r2SCAN meta-GGA predicts that the (0001) facet of intermetallic Ca3Ag2Al7 [R-3m] (outermost layer Al, subsurface Ca and, on the other side, outermost layer Ca, subsurface 3 Al) has a mean specific surface energy of 1.07 J/m2 and an average tensile surface stress (τ11 + τ22)/2 of 1.4 N/m.

r2SCAN meta-GGA gives the (101) facet of weberite-type Ag2O7Te2 (outermost layer half a plane of O, subsurface 2 O and 2 O and, on the other side, outermost layer half a plane of O, subsurface O) a mean specific surface energy of 1.00 J/m2 and an average tensile surface stress (τ11 + τ22)/2 of 0.4 N/m.

r2SCAN meta-GGA gives the (211) surface of Fe5Si3 [Im-3m] (ending in Fe2Si2 over Fe3Si and, on the other side, ending in Fe3Si over Fe2Si2) a mean specific surface energy of 2.24 J/m2 and an average tensile surface stress (τ11 + τ22)/2 of 1.5 N/m.

r2SCAN meta-GGA gives the (001) facet of intermetallic SrAu2ZnSn [I-4m2] (outermost layer half a plane of Au, subsurface Sr and, on the other side, outermost layer half a plane of Au, subsurface ZnSn) a mean specific surface energy of 0.86 J/m2 and an average tensile surface stress (τ11 + τ22)/2 of 0.3 N/m.

r2SCAN meta-GGA gives the (011) facet of intermetallic SrMg5Ga2 [Immm] (outermost layer Sr, subsurface Mg and, on the other side, outermost layer Mg, subsurface Ga) a mean specific surface energy of 0.90 J/m2 and an average tensile surface stress (τ11 + τ22)/2 of 0.1 N/m.

r²SCAN+rVV10 predicts that the (10-1) surface of Ti2TeSe6 [C2/m] (ending in Se over Se, Ti, Se and Ti and, on the other side, ending in Se over Se, Te and Se) has a mean specific surface energy of 0.31 J/m2 and an average tensile surface stress (τ11 + τ22)/2 of 0.1 N/m.